First-principles data

- BaSr3O4 (Cmmm), holes: r2SCAN with spin–orbit coupling S (300 K, doping 1e+18 cm⁻³) 653 uV/K, S (300 K, doping 1e+19 cm⁻³) 457 uV/K, S (300 K, doping 1e+20 cm⁻³) 273 uV/K, S (300 K, doping 1e+21 cm⁻³) 135 uV/K